Calculated properties

At the HSE06 level, Pb2TeS [P4/mmm] (remark: doubtful: it includes the strain energy of another functional's geometry) shows an energy of mixing from PbTe and PbS in the Fm-3m structure of 93.04 meV/atom.